Calculated properties

r2SCAN with spin–orbit coupling run on Ta2NiRuSn2 (space group I-42d) (remark: The undoped crystal's own electrons and holes change the coefficient by 10 μV/K or more up to 10¹⁹ per cm³ at 600 K and up to 10²⁰ at 900 K, and the second set's often at heavier doping and lower temperature too. Those values, of which some even have their sign reversed, hang on the gap, and on giving electrons and holes the same relaxation time. HSE06 gives these bands a gap of 0.64 eV) finished: thermopower S (undoped, a direction, 300 K) = -65 uV/K, thermopower S (undoped, a direction, 600 K) = -90 uV/K, thermopower S (undoped, a direction, 900 K) = -114 uV/K, thermoelectric power of the undoped crystal parallel to the c axis at 300 K = 295 uV/K, thermoelectric power of the undoped crystal parallel to the c axis at 600 K = 123 uV/K, thermoelectric power of the undoped crystal parallel to the c axis at 900 K = 21 uV/K
r2SCAN+rVV10 run on cubic cadmium selenide (110)/potassium triselenide (100) stack finished: work of separation = 0.554 J m-2, shortest interatomic distance across the interface = 2.69 Å, interface dipole potential = 0.584 eV
HSE06, on the structure from r2SCAN+U, of the electrons alone, at long wavelengths run on orthorhombic Li₂NiMnP₂O₈ (space group No. 26) finished: Δn = 0.016, refraction index = 1.704
r²SCAN run on orthorhombic Ga₄Ru₃Ni (space group No. 47) finished: partial DOS of Ni 3d states at EF per eV and Ni atom = 0.25, partial DOS of Ru 4d states at EF per eV and Ru atom = 0.61, partial DOS of Ga 4s states at EF per eV and Ga atom = 0.013, partial DOS of Ga 4p states at EF per eV and Ga atom = 0.11
PBEsol run on cubic IrKCs₂H₆ (space group No. 225), neutral Cs vacancy, 40-atom supercell finished: M_tot per cell = 0.998 μ_B, largest atomic spin magnetic moment = 0.222 μ_B
PBEsol run on tetragonal hafnium(IV) oxide (space group No. 137), 2.5 GPa finished: elastic stiffness c33 = 366.3 GPa, elastic stiffness c44 = 38.51 GPa, polycrystalline Poisson's ratio ν (Hill average) = 0.326; vs experiment: HfO2 (phase not stated) at ambient pressure: Poisson's ratio 0.25 (bulk value)
r²SCAN run on SrNi2Al9 (space group I41/amd) finished: hyperbolic window width = 0.00 eV, mean interband ε″ (800–2500 nm) = 67
PET-MAD-S 1.6 (machine-learned potential) run on monoclinic InScF₄ (space group No. 15) finished: lowest optical-branch frequency at the BZ center (negative for an imaginary mode) = 34.64 cm^-1
r²SCAN run on Sr7CaRh2O12 (space group R32) finished: cell volume per atom = 14.4 Å3/atom
r2SCAN+rVV10 run on rhombohedral SnAlSe (space group No. 166) finished: average QTAIM charge of Al = 1.93 e, average QTAIM charge of Sn = -0.46 e, average QTAIM charge of Se = -1.46 e
HSE06 run on trigonal NiPt₂Ti₃Ge₃ (space group No. 156), neutral Ge vacancy (next to 4 Pt), 36-atom cell, μi = μi(pure element) (remark: doubtful: it includes the strain energy of another functional's geometry) finished: energy of formation = 4.52 eV
r2SCAN+rVV10 run on C18H14ClN3O3 (space group P-1) finished: average QTAIM charge of C = 0.25 e, average QTAIM charge of H = 0.25 e, average QTAIM charge of O = -1.24 e, average QTAIM charge of N = -1.34 e, average QTAIM charge of Cl = -0.25 e